First-principles data

Crystal	Space group	Theory	Result
Rh3Sn	P63/mmc	MACE-MPA-0 (machine-learned potential)	cell volume 123.5 Å³; number of atoms in the cell 8
Hf2ZrS4Se2	P-3m1	r2SCAN+D3(BJ)	volume of the unit cell 209.3 Å³; number of formula units Z 1
Li2PbGeSe4	I-42m	DFT (r2SCAN)	unit cell volume (Z = 2) 384.3 Å³
delafossite CuScO2	R-3m	optPBE-vdW	volume of the conventional unit cell (hexagonal axes) 157.8 Å³; number of atoms in the cell 12; volume per atom 13.15 Å³
CsK2CdF5	Immm	PET-MAD-S 1.6 (machine-learned potential)	volume of the unit cell (Z = 2) 349.6 Å³
Tl2PbS2	P-3m1	r2SCAN+rVV10	unit-cell volume (5 atoms) 143.0 Å³
Fe2Al2Sb2O9	Pbam	r2SCAN+U	cell volume (Z = 2) 383.7 Å³
body-centered cubic K	-	revTPSS	unit cell volume (2 atoms) 150.5 Å³